Ba2P (R-3m) was studied in DFT-r2SCAN, where its resistivity at 300 K equals 17.9 μΩ cm. CaF₃Li (Pm3̄m) was studied in PET-MAD-S 1.6 (machine-learned potential), where its volume equals 10.1 Å³ per atom.